First-principles data

HSE06 hybrid DFT gives rubidium metaphosphate in P2$_{1}$/c a calculated E$_{gap}$ of 6.80 eV. r2SCAN meta-GGA predicts that Ca$_{2}$AuGa$_{12}$ in P4/mmm has a calculated E$_{gap}$ of 0.00 eV. HISS predicts that Sr$_{2}$ZnGa$_{3}$Al$_{4}$ in P$\bar{4}$m2 (at the lattice parameters of La$_{2}$ZnGa$_{3}$Al$_{4}$) has a calculated E$_{gap}$ of 0.00 eV. HSE06 hybrid DFT gives HfZr$_{4}$N$_{4}$ in I4/m a calculated E$_{gap}$ of 0.00 eV. r2SCAN meta-GGA gives HfNiP in P6$_{3}$/mmc a calculated E$_{gap}$ of 0.00 eV. HSE06 hybrid DFT gives Ruddlesden-Popper barium orthostannate a calculated E$_{gap}$ of 4.37 eV. LAK gives VMoAs2 in P-3m1 (on the lattice of VMoP2) a calculated E$_{gap}$ of 0.00 eV. HSE06 hybrid DFT predicts that Rb$_{2}$Ag$_{2}$PdCl$_{6}$ in C2/m has a calculated E$_{gap}$ of 2.83 eV.